Formula & Space group & Case & Functional & Sommerfeld coefficient [mJ/(mol K²)] \\
\hline
B2 CoTi & Pm-3m, #221 & +3% (110) biaxial strain & PBEsol+DMFT & 11.402 \\
hexagonal Au₅Mo & P-62m, #189 & (0001)-plane biaxial strain: +2%, cell clamped out of plane & PBEsol+DMFT & 25.638 \\